formula & space group & method & result \\
\hline
AgErFr2Br6 & Fm-3m & r2SCAN+rVV10 & electron density of states mass 0.29 m_e; effective density of conduction states at 300 K 3.9e+18 per cm³; distance to the next conduction band 0.57 eV; hole mass 0.85 m_e; hole density of states mass 7.0 m_e; effective density of valence states at 300 K 4.6e+20 per cm³ \\
Rb2NaAl3F12 & R-3m & r2SCAN & electron density of states mass 0.54 m_e; effective density of conduction states at 300 K 1e+19 per cm³; distance to the next conduction band 2.68 eV; hole mass 11 m_e; hole density of states mass 20 m_e; effective density of valence states at 300 K 2.3e+21 per cm³ \\
BaSi2O5 & Pnma & r2SCAN & electron density of states mass 0.50 m_e; effective density of conduction states at 300 K 8.8e+18 per cm³; distance to the next conduction band 0.80 eV; hole mass 7.7 m_e; hole density of states mass 8.7 m_e; effective density of valence states at 300 K 6.4e+20 per cm³ \\
CrY2O6 & C2/c & r2SCAN & electron density of states mass 6.6 m_e; effective density of conduction states at 300 K 4.2e+20 per cm³; distance to the next conduction band 0.03 eV; hole mass 3.2 m_e; hole density of states mass 9.2 m_e; effective density of valence states at 300 K 7e+20 per cm³ \\
KCuH2Se2O6Cl & P2/c & r2SCAN & electron density of states mass 13 m_e; effective density of conduction states at 300 K 1.2e+21 per cm³; distance to the next conduction band of its spin 2.57 eV; hole mass 2.3 m_e; hole density of states mass 6.4 m_e; effective density of valence states at 300 K 4.1e+20 per cm³ \\
Sc3YSe6 & P21/m & r2SCAN & electron density of states mass 0.99 m_e; effective density of conduction states at 300 K 2.5e+19 per cm³; distance to the next conduction band 0.33 eV; hole mass 0.77 m_e; hole density of states mass 1.4 m_e; effective density of valence states at 300 K 4e+19 per cm³ \\
Rb2MnFeBr6 & C2/m & r2SCAN+U+rVV10 & electron density of states mass 0.52 m_e; effective density of conduction states at 300 K 9.3e+18 per cm³; distance to the next conduction band of its spin 0.82 eV; distance to the conduction bottom of the other spin 1.14 eV; hole mass 4.5 m_e; hole density of states mass 4.5 m_e \\
CaSnSe2 & R-3m & r2SCAN+rVV10 & electron density of states mass 0.27 m_e; effective density of conduction states at 300 K 3.6e+18 per cm³; distance to the next conduction band 0.93 eV; hole mass 0.30 m_e; hole density of states mass 0.28 m_e; effective density of valence states at 300 K 3.8e+18 per cm³ \\
Th2O9P2 & Cmce & r2SCAN & electron density of states mass 3.8 m_e; effective density of conduction states at 300 K 1.8e+20 per cm³; distance to the next conduction band 0.00 eV; hole mass 3.9 m_e; hole density of states mass 4.8 m_e; effective density of valence states at 300 K 2.6e+20 per cm³ \\
Co2Te3O7(SeO3) & Pnma & r2SCAN+U & electron density of states mass 2.4 m_e; effective density of conduction states at 300 K 9.6e+19 per cm³; distance to the next conduction band of its spin 0.02 eV; hole mass 5.0 m_e; hole density of states mass 3.7 m_e; effective density of valence states at 300 K 1.8e+20 per cm³ \\
CuNd2O4 & Cmce & r2SCAN & electron density of states mass 4.1 m_e; effective density of conduction states at 300 K 2.1e+20 per cm³; distance to the next conduction band of its spin 2.75 eV; hole mass 1.4 m_e; hole density of states mass 4.8 m_e; effective density of valence states at 300 K 2.7e+20 per cm³ \\
C18H16ClN3O2 & P-1 & r2SCAN+rVV10 & electron density of states mass 8.0 m_e; effective density of conduction states at 300 K 5.7e+20 per cm³; distance to the next conduction band 0.05 eV; hole mass 6.3 m_e; hole density of states mass 6.2 m_e; effective density of valence states at 300 K 3.8e+20 per cm³ \\